ordered TiS1.5Se0.5 [C2/m, no. 12], constrained to the Zr2S3Se lattice | r²SCAN+D3(BJ) | lowest optical phonon at the zone centre (negative if imaginary): -87.66 cm⁻¹
LuBeCrO4 [Pnma, no. 62] | DFT-r2SCAN | bulk modulus: 193 GPa
Ba8RhPd5 [I-4, no. 82], neutral Rh monovacancy (V_Rh), Rh-rich growth conditions | DFT-r2SCAN | unrelaxed formation energy: 0.49 eV | change of net moment: 0.0 μB
amorphous In6Se94 | r²SCAN+rVV10 (remark: a learned potential made the glass) | harmonic heat capacity (500 K): 0.302 J/(g K) | harmonic heat capacity (600 K): 0.304 J/(g K)
MgAl2SiP4 [Pmc2_1, no. 26] | DFT-r2SCAN | calculated band gap: 2.12 eV
Ca3Pt9GeB2 [P-3m1, no. 164] | DFT-r2SCAN | nearest neighbours (Pt–B): 2.09 Å | nearest neighbours (Pt–Ge): 2.51 Å | nearest neighbours (Ca–Pt): 2.86 Å
Mg3CoCl8 [R-3m, no. 166], 300 K | r²SCAN+U+rVV10 | median speed (heat carriers along the worst direction): 1.6 km/s | median lifetime (heat carriers along the worst direction): 18 ps
LaAuO3 [Ama2, no. 40] | DFT-PBEsol (remark: doubtful) | electron effective mass: 2.71 electron masses
Cs2TcI5Br [I4mm, no. 107] | DFT-HSE06 | calculated least direct gap: 1.85 eV
Fe2TaGa [Fm-3m, no. 225] | r²SCAN + spin-orbit coupling | magnetic anisotropy constant: 1.99 MJ/m³ | magnetic anisotropy energy: 0.33 meV per magnetic atom
V5S8 [P312, no. 149] | r²SCAN+rVV10 | shear modulus: 50.6 GPa | Young's modulus: 122 GPa | density: 4.04 g/cm³ | hydrostatic bulk modulus: 64.4 GPa; vs observed: V5S8 (C2/m): density = 3.9 g/cm³ (single crystal, F2/m setting, measured density)
PbHgS2 [P3m1, no. 156] | DFT-PBEsol | volume: 26.0 Å³ per atom
Ca2AgSi3 [Fmmm, no. 69] | DFT-r2SCAN | states at the Fermi level: 0.13 per eV per atom
Sr2NiTiO5 [P4/mmm, no. 123] | r²SCAN+rVV10 | bulk modulus: 170 GPa
ordered In0.8Al0.2P0.8As0.2 [I-4m2, no. 119] | DFT-r2SCAN (remark: without LO-TO splitting) | highest zone-center phonon: 408 cm⁻¹
Cu2HgSnS4 [I-42m], Li on Hg's site, in the growth that favours it most | r²SCAN with HSE06 band edges | formation energy with Fermi level at valence band top (charge 0): 0.60 eV | formation energy with Fermi level at valence band top (charge -1): 0.64 eV
CaLa4Ga5 [P4/mmm, no. 123] | DFT-r2SCAN | resistivity times mean free path along worst axis: 33.7 ×10⁻¹⁶ Ω m²
ordered CaS0.5Se0.5 [R-3m, no. 166], uniaxial strain ∥ [0001]: -0.75% | DFT-r2SCAN | mean transverse strain: 0.197 %
Ca2PtPuO6 [C2/m] | DFT-r2SCAN | energy above hull: 69 meV/atom | cohesive energy: 5.57 eV/atom | density: 7.25 g/cm³ | formation energy with spin-orbit coupling: -2.601 eV/atom
SrCo2V2O8 [I4_1cd, no. 110] | r²SCAN+U and HSE06 | largest longitudinal e: 0.61 C/m² | largest longitudinal d: 4.3 pC/N | largest shear d: 6.7 pC/N | size of hydrostatic d: 4.2 pC/N | largest longitudinal g: 36.7 mV m/N | largest thickness coupling k2: 2.2 %
Ba2ZnO3(010)/InP(110) stack | r²SCAN+rVV10 with HSE06 band edges | valence offset (film less substrate): -0.138 eV | conduction offset (film less substrate): 2.95 eV
Ca2(Se2O5)(SeO3) [P-1, no. 2] | DFT-r2SCAN | bulk modulus: 40 GPa
NH4BPO4F [P2_13, no. 198] | DFT-r2SCAN | energy above hull: 0.0 meV/atom | cohesive energy: 4.73 eV/atom | density: 2.15 g/cm³; vs observed: density = 2.168 g/cm³ (cubic, X-ray density)
Ca3Ag8In [R3m, no. 160] | DFT-r2SCAN | elastic constant (C11): 103 GPa | elastic constant (C12): 51.2 GPa | elastic constant (C13): 45.4 GPa | elastic constant (C33): 104 GPa | elastic constant (C44): 19.2 GPa | elastic constant (C14): -5.6 GPa
Ag2GeAsSe4 [P1, no. 1] | DFT-r2SCAN | absorption of a small sphere in water (400 to 700 nm): 9.8 μm²/μm³ | absorption of a small sphere in water (700 to 1350 nm): 5.5 μm²/μm³
V5CoIr4 [P4/mmm, no. 123] | DFT-r2SCAN | states at Fermi level with spin-orbit coupling: 0.91 per eV per atom | cohesive energy with spin-orbit coupling: 5.79 eV/atom
BaGa12O19 [P6_3mc, no. 186] | DFT-HSE06 | calculated band gap: 4.12 eV
Bi2MnTe4 [R-3m, no. 166] | r²SCAN+rVV10 | band centre from the valence band top (filled shells, Te 5s): -10.96 eV | electrons per atom (filled shells, Te 5p): 4.5 | band centre from the valence band top (filled shells, Te 5p): -2.55 eV
Sr3Ge2N2 [P2_1/m, no. 11] | HSE06 + spin-orbit coupling | undoped Seebeck coefficient with scattering by density of states (300 K): -5 μV/K | undoped Seebeck coefficient with scattering by density of states (600 K): -11 μV/K | undoped Seebeck coefficient with scattering by density of states (900 K): -17 μV/K
BaIn2Te4 [Cccm, no. 66] | the RPA on formation and cohesion (on r²SCAN's orbitals) | cohesive energy by the RPA: 3.17 eV per atom | formation energy by the RPA: -0.94 eV per atom
La2Pt4Ga3P [P-4m2, no. 115] | DFT-r2SCAN | electrons per atom (filled shells, Ga 4s): 1.2 | band centre from the Fermi level (filled shells, Ga 4s): -7.00 eV | electrons per atom (filled shells, Ga 4p): 2.1 | band centre from the Fermi level (filled shells, Ga 4p): -3.37 eV | electrons per atom (filled shells, P 3p): 3.5 | band centre from the Fermi level (filled shells, P 3p): -4.59 eV
Ti5Sb [Cmmm] | DFT-r2SCAN | states at Fermi level with spin-orbit coupling: 0.89 per eV per atom